Calculated properties

r2SCAN predicts that Ba8PdAu2N (Cmmm) has an energy above hull (E$_{hull}$) of 45 meV/atom, a cohesive energy of 3.17 eV/atom, a density of states at the Fermi level of 0.72 per eV per atom, a Sommerfeld parameter γ from the bare DOS at E$_{F}$ of 20.3 mJ/(mol K²), a density ρ of 5.19 g/cm3 and a spin-orbit-corrected formation energy per atom of -0.496 eV/atom. r2SCAN predicts that YMg$_{7}$Cu$_{5}$ (Imm2, #44) has an energy above hull (E$_{hull}$) of 51 meV/atom, a cohesive energy of 2.82 eV/atom, a density of states at the Fermi level of 0.45 per eV per atom, a Sommerfeld parameter γ from the bare DOS at E$_{F}$ of 13.9 mJ/(mol K²) and a density ρ of 4.21 g/cm3. r2SCAN predicts that Hf3FeGa3Ge2 (P-62m) has an energy above hull (E$_{hull}$) of 121 meV/atom, a cohesive energy of 4.85 eV/atom, a density of states at the Fermi level of 0.48 per eV per atom, a Sommerfeld parameter γ from the bare DOS at E$_{F}$ of 10.26 mJ/(mol K²), a density ρ of 10.55 g/cm3 and a spin-orbit-corrected formation energy per atom of -0.405 eV/atom. r2SCAN predicts that Zr$_{2}$GeSi (Amm2, #38) has an energy above hull (E$_{hull}$) of 17 meV/atom, a cohesive energy of 5.89 eV/atom, a density of states at the Fermi level of 0.23 per eV per atom, a Sommerfeld parameter γ from the bare DOS at E$_{F}$ of 2.20 mJ/(mol K²) and a density ρ of 6.48 g/cm3. r2SCAN predicts that ZrP (Fm-3m) has an energy above hull (E$_{hull}$) of 44 meV/atom, a cohesive energy of 6.05 eV/atom, a density of states at the Fermi level of 0.45 per eV per atom, a Sommerfeld parameter γ from the bare DOS at E$_{F}$ of 2.14 mJ/(mol K²) and a density ρ of 5.48 g/cm3. As measured, ZrP (Fm-3m) has a density of 5.43 g/cm³ (α, X-ray). r2SCAN gives V$_{6}$CrAl (Amm2, #38) an energy above hull (E$_{hull}$) of 76 meV/atom, a cohesive energy of 4.45 eV/atom, a density of states at the Fermi level of 1.19 per eV per atom, a Sommerfeld parameter γ from the bare DOS at E$_{F}$ of 22.40 mJ/(mol K²) and a density ρ of 6.04 g/cm3. r2SCAN gives Zr$_{3}$Ni$_{6}$Si$_{2}$ (Im$\bar{3}$m, #229) an energy above hull (E$_{hull}$) of 10 meV/atom, a cohesive energy of 5.64 eV/atom, a density of states at the Fermi level of 0.78 per eV per atom, a Sommerfeld parameter γ from the bare DOS at E$_{F}$ of 20.2 mJ/(mol K²) and a density ρ of 7.55 g/cm3. r2SCAN predicts that Ag$_{2}$Au$_{2}$Al (Cmc2$_{1}$, #36) has an energy above hull (E$_{hull}$) of 65 meV/atom, a cohesive energy of 3.38 eV/atom, a density of states at the Fermi level of 0.28 per eV per atom, a Sommerfeld parameter γ from the bare DOS at E$_{F}$ of 3.35 mJ/(mol K²), a density ρ of 12.19 g/cm3 and a spin-orbit-corrected formation energy per atom of -0.149 eV/atom. r2SCAN predicts that Y3RuZn2 (P4/mmm) has an energy above hull (E$_{hull}$) of 6 meV/atom, a cohesive energy of 3.99 eV/atom, a density of states at the Fermi level of 0.71 per eV per atom, a Sommerfeld parameter γ from the bare DOS at E$_{F}$ of 10.02 mJ/(mol K²) and a density ρ of 6.38 g/cm3. r2SCAN predicts that Sr$_{3}$Rh$_{4}$Sb$_{4}$ (I$\bar{4}$3m, #217) has an energy above hull (E$_{hull}$) of 45 meV/atom, a cohesive energy of 4.18 eV/atom, a density of states at the Fermi level of 0.46 per eV per atom, a Sommerfeld parameter γ from the bare DOS at E$_{F}$ of 12.0 mJ/(mol K²), a density ρ of 7.20 g/cm3 and a spin-orbit-corrected formation energy per atom of -0.786 eV/atom. r2SCAN predicts that CuMnZrS$_{4}$ (Imma, #74) has an energy above hull (E$_{hull}$) of 11 meV/atom, a cohesive energy of 4.69 eV/atom, a density of states at the Fermi level of 0.27 per eV per atom, a Sommerfeld parameter γ from the bare DOS at E$_{F}$ of 4.48 mJ/(mol K²) and a density ρ of 4.17 g/cm3. r2SCAN gives LaTiIr (P4/nmm, #129) an energy above hull (E$_{hull}$) of 15 meV/atom, a cohesive energy of 5.97 eV/atom, a density of states at the Fermi level of 1.26 per eV per atom, a Sommerfeld parameter γ from the bare DOS at E$_{F}$ of 8.88 mJ/(mol K²), a density ρ of 9.40 g/cm3 and a spin-orbit-corrected formation energy per atom of -0.728 eV/atom. r2SCAN+rVV10 predicts that BaTi$_{4}$Te$_{8}$ (R$\bar{3}$m, #166) has an energy above hull (E$_{hull}$) of 59 meV/atom, a cohesive energy of 4.21 eV/atom, a density of states at the Fermi level of 0.56 per eV per atom, a Sommerfeld parameter γ from the bare DOS at E$_{F}$ of 17.2 mJ/(mol K²), a density ρ of 5.16 g/cm3 and a spin-orbit-corrected formation energy per atom of -0.981 eV/atom. r2SCAN predicts that LuNi$_{2}$Al$_{3}$ (P6/mmm, #191) has an energy above hull (E$_{hull}$) of 2 meV/atom, a cohesive energy of 4.75 eV/atom, a density of states at the Fermi level of 0.37 per eV per atom, a Sommerfeld parameter γ from the bare DOS at E$_{F}$ of 5.22 mJ/(mol K²) and a density ρ of 6.78 g/cm3. r2SCAN gives Ca3Mg2Zn (P4/mmm) an energy above hull (E$_{hull}$) of 24 meV/atom, a cohesive energy of 1.98 eV/atom, a density of states at the Fermi level of 0.72 per eV per atom, a Sommerfeld parameter γ from the bare DOS at E$_{F}$ of 10.20 mJ/(mol K²) and a density ρ of 2.24 g/cm3. r2SCAN gives NiPd$_{3}$Se$_{6}$ (R3, #146) an energy above hull (E$_{hull}$) of 60 meV/atom, a cohesive energy of 3.50 eV/atom, a density of states at the Fermi level of 0.45 per eV per atom, a Sommerfeld parameter γ from the bare DOS at E$_{F}$ of 10.6 mJ/(mol K²) and a density ρ of 7.19 g/cm3.